Simulation summary

Within r2SCAN + spin-orbit coupling, n-type carriers in Y₂VO₄(AsO₄) (I4̄m2) is found to have a Seebeck coefficient at 600 K (doping 1e+18 per cm³) of -693 μV/K, a Seebeck coefficient at 600 K (doping 1e+19 per cm³) of -495 μV/K, a Seebeck coefficient at 600 K (doping 1e+20 per cm³) of -300 μV/K and a Seebeck coefficient at 600 K (doping 1e+21 per cm³) of -125 μV/K. Within r2SCAN + spin-orbit coupling, n-type carriers in Cd₂SiO₄ (Fddd) is found to have a Seebeck coefficient at 600 K (doping 1e+18 per cm³) of -436 μV/K, a Seebeck coefficient at 600 K (doping 1e+19 per cm³) of -243 μV/K and a Seebeck coefficient at 600 K (doping 1e+20 per cm³) of -87 μV/K. N-type carriers in Ba₂AuN (R3̄m) was studied in r2SCAN + spin-orbit coupling (remark: The undoped crystal's own electrons and holes change the coefficient by 10 μV/K or more up to 10¹⁸ per cm³ at 600 K and up to 10¹⁹ at 900 K, and the second set's often at heavier doping and lower temperature too. Those values hang on the gap, and on giving electrons and holes the same relaxation time. r2SCAN usually makes a gap too narrow. HSE06 gives these bands a gap of 0.93 eV), where its Seebeck coefficient at 600 K (doping 1e+18 per cm³) equals -492 μV/K, its Seebeck coefficient at 600 K (doping 1e+19 per cm³) equals -332 μV/K, its Seebeck coefficient at 600 K (doping 1e+20 per cm³) equals -156 μV/K and its Seebeck coefficient at 600 K (doping 1e+21 per cm³) equals -57 μV/K. N-type carriers in RhAsS (Pca2₁) was studied in r2SCAN + spin-orbit coupling (remark: The undoped crystal's own electrons and holes change the coefficient by 10 μV/K or more up to 10¹⁸ per cm³ at 900 K, and the second set's often at heavier doping and lower temperature too. Those values hang on the gap, and on giving electrons and holes the same relaxation time. r2SCAN usually makes a gap too narrow. HSE06 gives these bands a gap of 1.83 eV), where its Seebeck coefficient at 600 K (doping 1e+18 per cm³) equals -725 μV/K, its Seebeck coefficient at 600 K (doping 1e+19 per cm³) equals -528 μV/K, its Seebeck coefficient at 600 K (doping 1e+20 per cm³) equals -336 μV/K and its Seebeck coefficient at 600 K (doping 1e+21 per cm³) equals -176 μV/K. N-type carriers in Ca₃La₄O₉ (R3) was studied in r2SCAN + spin-orbit coupling, where its Seebeck coefficient at 600 K (doping 1e+18 per cm³) equals -538 μV/K, its Seebeck coefficient at 600 K (doping 1e+19 per cm³) equals -341 μV/K, its Seebeck coefficient at 600 K (doping 1e+20 per cm³) equals -158 μV/K and its Seebeck coefficient at 600 K (doping 1e+21 per cm³) equals -25 μV/K. Within r2SCAN + spin-orbit coupling, free holes in spinel MgSc₂S₄ is found to have a Seebeck coefficient at 600 K (doping 1e+18 per cm³) of 687 μV/K, a Seebeck coefficient at 600 K (doping 1e+19 per cm³) of 489 μV/K, a Seebeck coefficient at 600 K (doping 1e+20 per cm³) of 296 μV/K and a Seebeck coefficient at 600 K (doping 1e+21 per cm³) of 131 μV/K. Within r2SCAN + spin-orbit coupling, free holes in AgBi₃S₅ (C2/m) (remark: The undoped crystal's own electrons and holes change the coefficient by 10 μV/K or more up to 10¹⁹ per cm³ at 600 K and up to 10²⁰ at 900 K, and the second set's often at heavier doping and lower temperature too. Those values, of which some even have their sign reversed, hang on the gap, and on giving electrons and holes the same relaxation time. r2SCAN usually makes a gap too narrow) is found to have a Seebeck coefficient at 600 K (doping 1e+19 per cm³) of 354 μV/K, a Seebeck coefficient at 600 K (doping 1e+20 per cm³) of 254 μV/K and a Seebeck coefficient at 600 K (doping 1e+21 per cm³) of 106 μV/K. Within r2SCAN + spin-orbit coupling, n-type carriers in SrTiSi₂O₇ (Cmcm) is found to have a Seebeck coefficient at 600 K (doping 1e+18 per cm³) of -792 μV/K, a Seebeck coefficient at 600 K (doping 1e+19 per cm³) of -594 μV/K, a Seebeck coefficient at 600 K (doping 1e+20 per cm³) of -395 μV/K and a Seebeck coefficient at 600 K (doping 1e+21 per cm³) of -195 μV/K.